At the PET-OMAD-S (machine-learned potential) level, BaSi2 (space group P4332) shows a cell volume of 297.4 Å³ and a number of formula units Z of 4.
At the GGA-PBEsol level, FeZn3C4 (space group Immm) shows a cell volume of 156.8 Å³ and a number of formula units Z of 2.